Computed values

## (110) Mg₃Pr surface [Fm3̄m, No. 225], film 5.2 angstroms in thickness
PBEsol results
remark: doubtful: the run may have ended in a false, metastable or unconverged electronic or spin state
density of electronic states g(E) within roughly 0.2 eV on either side of the Fermi level: 3.877 states/eV per atom
spin polarization ratio near the Fermi energy: 79.56 %
largest on-site spin moment: 2.175 Bohr magnetons

## BaAu₂GaSn [P4/nmm, No. 129]
r2SCAN results
mean Bader effective charge QB of Ba: 1.31 e
mean Bader effective charge QB of Au: -0.98 e
mean Bader effective charge QB of Ga: 0.34 e
mean Bader effective charge QB of Sn: 0.30 e

## Cs8At3Br4 [C2/m]
r2SCAN+rVV10 results
E_above_hull: 72 meV/atom
theoretical density: 3.90 g cm⁻³
DFT+SOC formation energy: -1.627 eV/atom

## C₂₂H₂₈N₆O₈Zn [P1̄, No. 2]
r2SCAN+rVV10 results
ΔEf: -0.4 eV/atom

## ThPt₄Ge₁₂ [Im3̄, No. 204], Zn_{Pt}, 1/8 substitution
HSE06 results
density of electronic states g(E) within roughly 0.4 eV on either side of the Fermi level: 0.320 states/eV per atom

## Tb₂ErIn₃Te₆ [C2/m, No. 12]
HSE06 results
remark: 4f levels left out
calculated smallest valence-to-conduction band separation at the same k-point: 0.90 eV

## Al₂MoO₆ [P4₂/mnm, No. 136]
r2SCAN results
BTE-calculated LTC along the a axis at room temperature using r2SCAN: 12.04 W/(m K)
lattice thermal cond. κ_latt ∥ b (T = 300 K, r2SCAN, Boltzmann eq.): 12.04 W/(m K)
lattice thermal conductivity κL in the c direction at room temperature from the phonon BTE with the r2SCAN functional: 9.76 W/(m K)
Λ50 at room temperature (phonon BTE, r2SCAN): 30.6 nm
Tr(κL)/3 of the isotopically pure material at room temperature (BTE, r2SCAN functional): 11.46 W/(m K)
relative weight of four-phonon processes in the scattering of heat-conducting phonons at room temperature (r2SCAN Boltzmann transport): 4.7 %

## V4GaGe [P4/mmm], (110) surface, 8.9 Å film
r2SCAN results
calculated band gap: 0.0 eV

## CuMgVO4 [Cmcm]
r2SCAN+U with the gap of HSE06, with independent particles results
film k at 365 nm: 0.62
Re(ñ) of the film at 365 nm: 2.62

## P63/mmc Ti3SiC2(0001) on Fm-3m GeTe(111)
r2SCAN+rVV10 results
remark: this method failed a lab check: work of separation
interfacial work of separation: 3.03 J/m^2

## ScZrRuRh [F-43m]
r2SCAN results
N(EF): 0.33 per eV per atom

## RuIr [P3̄m1, No. 164], ε_biax = -3% in the (0001) plane
r2SCAN results
lattice constant a: 2.642 Å
c lattice constant: 8.855 Å
theoretical density: 18.20 g cm⁻³
nearest-neighbor distance averaged over all atoms: 2.625 Å
minimum first-shell coordination distance d_min of Ir: 2.642 Å
longest Ir–neighbour distance in the first coordination sphere: 2.779 Å

## Nb2MoWO10 [P-4m2]
WC results
density of electronic states g(E) within roughly 0.4 eV on either side of the Fermi level: 0.288 states/eV per atom
E_mix (ref. NbMoO₅ and NbWO₅, both P4/nmm): -2.440 meV/atom

## TlSmSe₂ [R3̄m, No. 166], holes
HSE06 results
(PF/τ)_max (300 K): 2.2 ×10¹⁰ W/(m K² s)
(PF/τ)_max (600 K): 6.2 ×10¹⁰ W/(m K² s)
(PF/τ)_max (900 K): 11 ×10¹⁰ W/(m K² s)

## Nb2Co3Zn [P63/mmc]
r2SCAN results
magnitude of the Co quadrupole coupling constant: 14.6 MHz
highest-frequency Co NQR line: 3.03 MHz
Vzz(Zn): -2.31 ×10²¹ V/m²
η of the EFG at Zn: 0.00
magnitude of the Zn quadrupole coupling constant: 6.81 MHz
highest-frequency Zn NQR line: 2.04 MHz

## Ba₈AuP₅ [I4̄, No. 82]
r2SCAN+rVV10 results
electron occupation of the 5p subshell per barium atom: 6.0
barium 5p band centre (filled states only, valence band top at zero): -12.95 eV
electron occupation of the 5d subshell per gold atom: 9.9
gold 5d band centre (filled states only, valence band top at zero): -4.09 eV
electron occupation of the 3p subshell per phosphorus atom: 4.9
phosphorus 3p band centre (filled states only, valence band top at zero): -0.72 eV

## 1212-type TlSr₂YCu₂O₇
HSE06 results
maximum absolute local magnetic moment on Cu (atomic-sphere integration): 0.67 Bohr magnetons

## Mo₂W₅ [R3̄m, No. 166]
PET-MAD-S 1.6 (machine-learned potential) results
remark: without LO-TO splitting
highest optical phonon frequency at Γ: 208 1/cm

## Na₂ZrS₃ [C2/m, No. 12]
r2SCAN results
theoretical density: 3.09 g cm⁻³
energy above the lowest-energy combination of other phases: -65 meV/atom
crystal binding energy relative to isolated atoms: 4.50 eV/atom

## ZnInAsTe [R3m], (11-20) surface, 4.3 Å film
HSE06 results
nearest-neighbor distance averaged over all atoms: 2.507 Å
z_max − z_min of the slab's atomic positions: 2.755 Å
smallest interatomic separation: 2.430 Å

## Ca2Ni3CuSb4 [P-4m2]
r2SCAN results
plasma frequency ωp: 4.00 eV
root-mean-square Fermi velocity: 5.39 ×10⁵ m/s
bulk resistivity × electron mean free path: 17.8 ×10⁻¹⁶ Ω m²
smallest intraband plasma frequency: 3.46 eV
maximum Drude plasma frequency: 4.24 eV
ρλ product along the best axis: 15.8 ×10⁻¹⁶ Ω m²

## NiBe₂ [Fddd, No. 70]
phonons alone in r2SCAN, at 300 K results
electron λ_mfp (300 K, r2SCAN, any SOC correction applied): 13.7 nm
intrinsic (phonon-limited) resistivity ρ at room temperature: 10.27 μΩ·cm

## α-quartz SiO2 [P3221], +1.5% shear strain between [0001] and [11-20]
HSE06+BSE results
binding energy of the first direct exciton: 1.236 eV
real part of the complex refractive index at 589 nm with excitonic effects: 1.595
observed: unstrained SiO2 (α-quartz, P3121): exciton binding energy 0.6 eV (single crystal, approximate, absorption edge minus first exciton peak), refractive index 1.5442 (at 589.2 nm)

## Nb₅In [P4/mmm, No. 123]
r2SCAN results
bulk modulus B: 159 GPa